tetragonal SrS$_{2}$(001) on top of cubic Th$_{3}$P$_{4}$(100) / r2SCAN+rVV10 with HSE06 band edges / hole barrier from SrS$_{2}$ into Th$_{3}$P$_{4}$: -0.0274 eV / electron barrier from Th$_{3}$P$_{4}$ into SrS$_{2}$: 1.80 eV
orthorhombic Au$_{2}$O$_{3}$(010) on top of rhombohedral YOF(0001), lattice match 2 / r2SCAN+rVV10 with HSE06 band edges / hole barrier from Au$_{2}$O$_{3}$ into YOF: 1.21 eV / electron barrier from YOF into Au$_{2}$O$_{3}$: -2.95 eV
rhombohedral Ca$_{2}$AsI(10-14) on top of cubic GaSb(110) / r2SCAN+rVV10 with HSE06 band edges / hole barrier from Ca$_{2}$AsI into GaSb: -0.87 eV / electron barrier from GaSb into Ca$_{2}$AsI: 0.62 eV
orthorhombic Si$_{2}$CN$_{4}$(100) on top of cubic SrSe(100) / r2SCAN+rVV10 with HSE06 band edges / hole barrier from Si$_{2}$CN$_{4}$ into SrSe: -0.880 eV / electron barrier from SrSe into Si$_{2}$CN$_{4}$: 1.95 eV
cubic CuI(110) on top of cubic AlSb(110) / r2SCAN+rVV10 (remark: not checked against measurements) / hole barrier from CuI into AlSb: -0.04 eV / electron barrier from AlSb into CuI: 0.23 eV
tetragonal AgAlTe$_{2}$(101) on top of tetragonal CdSnAs$_{2}$(101), lattice match 2 / r2SCAN+rVV10 (remark: this method missed its lab check) / hole barrier from AgAlTe$_{2}$ into CdSnAs$_{2}$: -0.46 eV / electron barrier from CdSnAs$_{2}$ into AgAlTe$_{2}$: 1.12 eV
monoclinic Lu$_{2}$Si$_{2}$O$_{7}$(110) on top of cubic MgSe(100) / r2SCAN+rVV10 with HSE06 band edges / hole barrier from Lu$_{2}$Si$_{2}$O$_{7}$ into MgSe: -3.05 eV / electron barrier from MgSe into Lu$_{2}$Si$_{2}$O$_{7}$: 1.14 eV
trigonal TiS$_{2}$(0001) on top of trigonal Nd$_{2}$O$_{2}$S(0001) / r2SCAN+rVV10 with HSE06 band edges (remark: 4f levels left out) / hole barrier from TiS$_{2}$ into Nd$_{2}$O$_{2}$S: 0.0101 eV / electron barrier from Nd$_{2}$O$_{2}$S into TiS$_{2}$: -3.27 eV
hexagonal Li$_{3}$N(10-10) on top of InSe(0001) [P-6m2] / r2SCAN+rVV10 with HSE06 band edges / hole barrier from Li$_{3}$N into InSe: 0.698 eV / electron barrier from InSe into Li$_{3}$N: 1.60 eV
cubic AgBr(100) on top of monoclinic Al$_{2}$O$_{3}$(100) / r2SCAN+rVV10 with HSE06 band edges / hole barrier from AgBr into Al$_{2}$O$_{3}$: 1.92 eV / electron barrier from Al$_{2}$O$_{3}$ into AgBr: -2.78 eV
trigonal HfS$_{2}$(0001) on top of cubic Li$_{2}$S(111) / r2SCAN+rVV10 with HSE06 band edges / hole barrier from HfS$_{2}$ into Li$_{2}$S: -0.59 eV / electron barrier from Li$_{2}$S into HfS$_{2}$: -3.07 eV
cubic ScNiSb(110) on top of orthorhombic InOF(101) / r2SCAN+rVV10 with HSE06 band edges / hole barrier from ScNiSb into InOF: 3.40 eV / electron barrier from InOF into ScNiSb: 0.618 eV
tetragonal MgGeAs$_{2}$(001) on top of tetragonal CuAlTe$_{2}$(001), lattice match 2 / r2SCAN+rVV10 with dielectric-dependent hybrid r2SCAN band edges (remark: not checked against measurements) / hole barrier from MgGeAs$_{2}$ into CuAlTe$_{2}$: -0.51 eV / electron barrier from CuAlTe$_{2}$ into MgGeAs$_{2}$: -1.06 eV
SiC(110) [F-43m] on top of cubic ScN(100), lattice match 2 / r2SCAN+rVV10 with HSE06 band edges / hole barrier from SiC into ScN: 0.0462 eV / electron barrier from ScN into SiC: 1.35 eV
Pmc21 AlGaN2(010) [wurtzite (10-10)] on R-3 CaSnF6(11-20) / r2SCAN+rVV10 with HSE06 band edges / hole barrier from AlGaN$_{2}$ into CaSnF$_{6}$: 4.27 eV / electron barrier from CaSnF$_{6}$ into AlGaN$_{2}$: 0.69 eV
tetragonal AlInP$_{2}$(001) [zincblende (100)] on top of orthorhombic Ca$_{3}$Ti$_{2}$O$_{7}$(100) / r2SCAN+rVV10 with HSE06 band edges / hole barrier from AlInP$_{2}$ into Ca$_{3}$Ti$_{2}$O$_{7}$: 2.45 eV / electron barrier from Ca$_{3}$Ti$_{2}$O$_{7}$ into AlInP$_{2}$: 0.609 eV